Task: estimate the r2SCAN+D3(BJ) result for C₄H₆N₂Te₂Ge (Pmmn) (at 1 GPa).
Answer: lowest optical phonon at the zone centre (negative if imaginary) 22.63 cm⁻¹

Q: What does r2SCAN give for Ag1 Au2 Ca2 (P4/mbm)?
A: The energy of formation is -0.67 eV/atom.

Task: estimate the PBEsol result for Br4 Cu1 In1 (I4̄).
Answer: shear modulus (Hill average) 5.45 GPa, Young's modulus (Hill average) 13.25 GPa, elastic constant C11 10.94 GPa, elastic constant C12 3.07 GPa and elastic constant C13 7.74 GPa

Task: estimate the r2SCAN result for Ag1 Al2 Ca1 Ga2 (P3̄m1).
Answer: unscreened plasma energy of free electrons 5.31 eV, least unscreened plasma energy over polarisations 4.85 eV, lowest plasmon 13.10 eV, sunlight absorbed by an opaque piece 38 %, daylight through a 10 nm film 14 % and width of hyperbolic range 0.00 eV

Task: estimate the r2SCAN+rVV10 result for As3 La8 N1 S3 (R3̄m).
Answer: quadrupole coupling size (N) 0.032 MHz, highest NQR line (N) 0.024 MHz, field gradient Vzz (S) -0.90 ×10²¹ V/m², field gradient's asymmetry (S) 0.31, quadrupole coupling size (S) 1.51 MHz and highest NQR line (S) 0.768 MHz

Q: What does r2SCAN shifted to the HSE06 gap give for zinc-blende lanthanum nitride?
A: The refractive index at long wavelengths is 2.61, the electronic permittivity is 6.81, the refractive index at 589 nm is 2.84, the onset of direct absorption at 1 per μm is 3.20 eV, the calculated onset above band gap is 1.03 eV and the onset of direct absorption at 10 per μm is 3.27 eV.

Task: estimate the r2SCAN and r2SCAN+rVV10 result for molybdenum(VI) oxide (Pc).
Answer: electronic permittivity 5.48, ionic permittivity 15.8, refractive index 2.34, birefringence 0.246, reflectance below the gap 0.161 and electronic polarisability 7.41 Å³ per formula unit
Experiment gives MoO3 (Pnma) an electronic permittivity of 5.7 and a refractive index of 2.3.

Q: What does r2SCAN give for Rh4 Sb1 Zn3 (I4/mmm)?
A: The bulk modulus is 194 GPa.

Task: estimate the r2SCAN with HSE06 band edges result for substitutional Mg on the Ga site in alpha-Ga₄GeO₈ (C2/m) (Wyckoff position 4i (0.24, 0, 0.64), at the chemical potential limit that most favours the defect) (remark: further charges may be stable).
Answer: formation energy with Fermi level in mid gap 0.99 eV

Task: estimate the r2SCAN+rVV10 result for Br6 Mo1 (R3̄).
Answer: nearest neighbours (Mo–Br) 2.46 Å

Q: What does PET-OMat-S (machine-learned potential) give for Co1 Ni4 Pd1 (Cmmm)?
A: The bulk modulus is 179 GPa.

Q: What does r2SCAN+U give for O12 P4 W1 (C2/m)?
A: The energy above hull is 46 meV/atom and the density is 2.91 g/cm³.

Q: What does r2SCAN+rVV10 give for Cs1 Ge1 I6 La1 (P312)?
A: The field gradient Vzz (Cs) is -0.71 ×10²¹ V/m², the field gradient's asymmetry (Cs) is 0.00, the quadrupole coupling size (Cs) is 0.059 MHz, the highest NQR line (Cs) is 0.013 MHz, the field gradient Vzz (La) is 0.32 ×10²¹ V/m² and the field gradient's asymmetry (La) is 0.00.

Q: What does HSE06 give for corundum-type indium(III) sulfide (biaxial ε∥ = +1%, (101̄0) plane)?
A: The lowest optical phonon at the zone centre (negative if imaginary) is 62.52 cm⁻¹.

Task: estimate the r2SCAN+rVV10 with HSE06 band edges result for the copper zinc silicon sulfide (010) (Pmn2₁)/barium ditelluride (100) (I4/mcm) interface.
Answer: valence offset (film less substrate) -1.35 eV and conduction offset (film less substrate) 0.274 eV

Task: estimate the r2SCAN result for In1 La3 Mn1 S7 (P6₃).
Answer: electron mass (in the ab plane) 29 m_e and electron mass (along c) 1.8 m_e

Q: What does r2SCAN+U give for F6 Mo1 Na1 Pb1 (P3̄1c)?
A: The Curie temperature is 1.3 K, the mean field temperature is 1.6 K, the Curie Weiss temperature is 1.6 K, the magnon bandwidth is 0.37 meV, the spin wave stiffness is 2.0 meV Å² and the exchange stiffness is 0.02 pJ/m.

Q: What does r2SCAN give for a neutral V vacancy in V5Sn (Cmmm) (site 2a at 0 0 0, V-rich)?
A: The unrelaxed formation energy is 1.45 eV and the change of net moment is 1.8 μB.

Task: estimate the r2SCAN result for Mo1 N4 Ti3 (Pm3̄m).
Answer: shear modulus 167 GPa and Young's modulus 425 GPa

Q: What does r2SCAN give for a self-localized hole in potassium tellurite (P3̄)?
A: The trapping energy is 0.63 eV, the level above valence band is 1.72 eV, the distortion energy is 1.09 eV and the hopping barrier is 0.20 eV.

Q: What does WC give for TiWGe2Si2 (F222)?
A: The calculated band gap is 0.00 eV.

Q: What does r2SCAN+rVV10 shifted to the HSE06 gap give for Ra3 S7 Zr2 (I4/mmm)?
A: The refractive index at 589 nm (across c) is 3.10 and the refractive index at 589 nm (along c) is 2.97.

Task: estimate the r2SCAN+rVV10 result for C₄H₁₈Cl₂CuN₁₀O₂ (P1̄).
Answer: field gradient Vzz (Cu) -3.10 ×10²¹ V/m², field gradient's asymmetry (Cu) 0.76, quadrupole coupling size (Cu) 16.5 MHz and highest NQR line (Cu) 9.02 MHz

Task: estimate the r2SCAN with spin–orbit coupling result for Co1 Ni2 Rh1 (Pmm2).
Answer: orbital moments (spins along c, Co) 0.082 μB and orbital moments (spins along b, Co) 0.082 μB

Q: What does DD-RSH-CAM give for Se vacancy in Sn2P2Se6 (P21/c) (site 4e at 0.1 0.19 0.94)?
A: The transition level above valence band (+2/0) is 0.27 eV, the transition level below conduction band (+2/0) is 1.45 eV, the transition level above valence band (0/-2) is 1.55 eV and the transition level below conduction band (0/-2) is 0.17 eV.

Task: estimate the r2SCAN result for Mn5Co6Ga (P-3m1).
Answer: density 8.30 g/cm³, energy above competing phases 48 meV/atom, cohesive energy 4.10 eV/atom and states at Fermi level 0.63 per eV per atom

Q: What does r2SCAN+rVV10 give for Cs2RbGaSb2 (Ibam)?
A: The electrons per atom (filled shells, Cs 5p) is 6.0, the band centre from the valence band top (filled shells, Cs 5p) is -9.74 eV, the electrons per atom (filled shells, Rb 4p) is 6.0, the band centre from the valence band top (filled shells, Rb 4p) is -12.42 eV, the electrons per atom (filled shells, Ga 4s) is 1.2 and the band centre from the valence band top (filled shells, Ga 4s) is -5.98 eV.

Task: estimate the r2SCAN result for B2 Ru5 Ti1 W2 (P4/mbm).
Answer: mean Bader basin volume (Ti) 8.5 Å³, mean Bader basin volume (W) 14.2 Å³, mean Bader basin volume (Ru) 15.1 Å³ and mean Bader basin volume (B) 6.7 Å³

Task: estimate the r2SCAN+rVV10 result for amorphous AlHfOx (Al:Hf = 64:36) (remark: a learned potential made the glass).
Answer: harmonic heat capacity (500 K) 0.528 J/(g K) and harmonic heat capacity (600 K) 0.552 J/(g K)

Q: What does r2SCAN give for Bi2 Pt1 Rh1 (P3̄m1)?
A: The colour CIELAB (L*) is 83, the colour CIELAB (a*) is 2, the colour CIELAB (b*) is 7 and the colour CIELAB (C*) is 8.

Q: What does r2SCAN give for LaScAl2O6 (Imm2) (+1.6% biaxial strain in the (001) plane)?
A: The lattice constant a is 5.385 Å, the lattice constant b is 7.533 Å, the lattice constant c is 5.178 Å, the density is 5.278 g/cm³, the mean distance to the nearest neighbour is 1.975 Å and the shortest distance from Sc to its first shell of neighbours is 2.135 Å.

Task: estimate the r2SCAN+rVV10 with HSE06 band edges result for niobium nitride (101̄0) (P6̄m2) on lanthanum oxybromide (001) (P4/nmm) (remark: this method failed a lab check: a barrier's change between two metals on one substrate).
Answer: electron barrier 2.37 eV and hole barrier 2.66 eV